First-principles data

Q: What does r2SCAN give for Cr2Mn2SiB4 [Immm]?
A: The conventional cell volume (Z = 2) is 155.0 Å³.

Q: What does r2SCAN give for Y3In5 [Cmcm]?
A: The unit cell volume (Z = 4) is 825.0 Å³.

Q: What does r2SCAN give for KZnPuO5 [C2/c]?
A: The volume of the conventional unit cell (Z = 4) is 498.6 Å³.

Task: estimate the GFN1-xTB (tight binding) result for Al4P3Sb [Pmm2].
Answer: unit cell volume 176.8 Å³ and number of formula units Z 1

Q: What does r2SCAN give for La2BeGeO6 [C2]?
A: The unit cell volume is 267.0 Å³, the number of atoms in the cell is 20 and the volume per atom is 13.35 Å³.

Q: What does PBEsol give for Pd8Cd3Ga [P1]?
A: The cell volume V is 185.7 Å³ and the number of formula units Z is 1.

Task: estimate the r2SCAN+rVV10 result for Cs2EuBr4 [I4/mmm].
Answer: unit cell volume (Z = 2) 608.6 Å³

Task: estimate the PBEsol result for SrZn2Sn2 [I4/mmm].
Answer: cell volume V 236.0 Å³ and number of atoms in the cell 10

Task: estimate the LAK result for TiP [P-6m2].
Answer: unit cell volume (Z = 1) 32.47 Å³

Q: What does r2SCANh give for CsCa8Ga9Ta2Si6TeO42 [C2]?
A: The unit cell volume is 1733 Å³ and the number of formula units Z is 2.

Q: What does MACE-MPA-0 (machine-learned potential) give for GeSiS2O2 [C2]?
A: The conventional cell volume is 231.4 Å³ and the number of formula units Z is 2.

Q: What does r2SCAN give for HfZrSi2Se2 [P4mm]?
A: The volume of the conventional unit cell is 111.8 Å³ and the number of formula units Z is 1.